compound & symmetry & case & method & remark & result \\
\hline
hexagonal Ti$_2$ZnN & P6$_3$/mmc & T/K = 300 & r2SCAN & - & median phonon MFP for thermal transport 23 nm; median group velocity of heat-carrying phonons 3.8 km s⁻¹; median phonon lifetime (heat-carrying modes) 6.0 ps \\
SiC & P63mc & As migration by the interstitial mechanism, 4H, charge +1, unpaired electrons: 2 & HSE06 & If the spin changes on the way, to 0 unpaired electrons, the barrier in HSE06 could be as low as 3.06 eV & migration energy for two-dimensional diffusion in the (0 0 1) plane 3.18 eV \\
trigonal V$_8$Al$_4$CN$_3$ & P$\bar{3}$m1 & iron replacing aluminum (site 2 of 2), 25% Fe-doped & PBEsol+DMFT & - & largest lasting magnetic moment of any d shell in the paramagnetic regime 1.068 μ_B; largest equal-time local magnetic moment of any d shell 2.145 μ_B \\
ScIrSi & Pnma & - & r2SCAN & - & volume-normalized absorption cross section of a small nanosphere in water (400–700 nm) 11 μm²/μm³; volume-normalized absorption cross section of a small nanosphere in water (700–1350 nm) 4.1 μm²/μm³ \\
HfPdAgZn & F-43m & - & r2SCAN & - & wavelength at the reflectance minimum 550 nm; reflectance at the dip minimum 31 % \\
orthorhombic FeAl$_6$ & Cmcm & Si at infinite dilution & r2SCAN & it replaces Al & enthalpy of solution at saturation 0.59 eV; volume change ΔV -3.5 Å³ per solute atom \\
ScCoGa2 & Cmcm & - & r2SCAN & metallic, and in good metals electrons carry most of the heat & B/G 2.40; longitudinal speed of sound 5.31 km s⁻¹; v$_t$ 2.75 km s⁻¹; v$_m$ 3.08 km s⁻¹; T$_D$ 369 K; minimum lattice thermal conductivity 0.98 W/m·K \\
rhombohedral BaAu$_5$In & R$\bar{3}$m & - & r2SCAN & - & plasma energy 2.29 eV; root mean square (RMS) electron velocity on the Fermi surface 3.87 ×10⁵ m/s; figure of merit ρ$_{0λ}$ 41.3 ×10⁻¹⁶ Ω m²; plasma frequency along the direction where it is lowest 2.11 eV; Drude plasma energy (maximum over directions) 2.60 eV; resistivity × MFP along the best axis 34.8 ×10⁻¹⁶ Ω m² \\